* cubic perovskite SrCoO3 in Pm-3m: r²SCAN G-modulus 74 GPa, Young's modulus E 192 GPa
* TiTa3Nb6 in P2_1/m: r²SCAN largest sphere-integrated spin magnetisation 0.42 μ_B
* CdZn4S3Te2 in R3m, at a pressure of 1 GPa: HSE12s lowest zone-center optical phonon frequency (negative if imaginary) 29.19 cm^-1
* manganese(II) tetrafluoroborate in Pnma: r²SCAN+U shifted to the HSE06 gap static refractive index n(0) 1.38, ε_inf 1.91, refractive index at 589 nm 1.38, birefringence Δn at long wavelengths 0.002, birefringence Δn at 589 nm 0.003, Abbe no. 130
* C6H12MnO14P2 in P-1: r²SCAN+U+rVV10 stiffness matrix element C44 12.6 GPa, stiffness matrix element C55 28.6 GPa, stiffness matrix element C66 17.7 GPa, stiffness matrix element C14 -1.3 GPa, stiffness matrix element C15 -11.2 GPa, stiffness matrix element C16 -0.3 GPa
* Ho3FeB7 in Cmcm: r²SCAN Wulff shape elongation 1.01, equilibrium morphology flatness 1.083, percentage area of the main crystallographic form in the equilibrium habit 38 %, mean surface energy of the equilibrium morphology 2.14 J/m2, formation energy at a particle size of 5 nm -0.461 eV/atom, ECS sphericity 0.94
* NiPt2Ag in R-3m, (0001) face, terminated by Ag over Pt: r²SCAN work function 4.72 eV
* Li8Ta2O9 in P-1, point defect F(O), Wyckoff position 2i (0.02, 0.35, 0.86), at the chemical potential limit that most favours the defect: r²SCAN with HSE06 band edges (remark: further charges may be stable) defect formation energy of the +1 charge state for EF at the valence band edge -3.48 eV, defect formation energy of the 0 charge state for EF at the valence band edge 1.09 eV
* Pt3In4 in Cmmm: GGA-PBEsol theoretical energy band gap 0.00 eV
* Rb2In2SnO6 in C2/m: r²SCAN hole effective mass along b 1.8 m0, hole effective mass at 8° from the a axis 6.7 m0, mh* (8° from c*) 22 m0
* gallium arsenide, In(Ga)–Te(As) complex: r²SCAN binding energy (In(Ga) (q = 0) + Te(As) (q = +1) → (In(Ga)-Te(As)) (q = +1), positive means attraction) -0.01 eV
* Mg2Pb in Fm-3m, electrons: r²SCAN+SOC (remark: The undoped crystal's own electrons and holes change the coefficient by 10 μV/K or more up to 10²⁰ per cm³ at 300 K, up to 10²⁰ at 600 K and up to 10²⁰ at 900 K, and the second set's often at heavier doping and lower temperature too. Those values hang on the overlap, and on giving electrons and holes the same relaxation time. r2SCAN can close a real gap. HSE06 gives these bands no gap) S (300 K, doping 1e+18 cm⁻³) -61 uV/K, S (300 K, doping 1e+19 cm⁻³) -64 uV/K, S (300 K, doping 1e+20 cm⁻³) -76 uV/K, S (300 K, doping 1e+21 cm⁻³) -42 uV/K
* Y2CuAgSn in Amm2, at a pressure of 6 GPa: HSE lowest zone-center optical phonon frequency (negative if imaginary) 80.51 cm^-1
* V2Sb in I4/mmm: r²SCAN shortest V–V distance 2.64 Å, shortest V–Sb bond length 2.81 Å
* Mg3HgO4 in Pmn21: r²SCAN stiffness matrix element C11 170 GPa, stiffness matrix element C12 95.1 GPa, stiffness matrix element C13 87.5 GPa, stiffness matrix element C22 168 GPa, stiffness matrix element C23 86.9 GPa, stiffness matrix element C33 177 GPa
* La2Cu2GeSn in P-6m2: GGA-PBEsol mean atomic volume 22.7 Å3/atom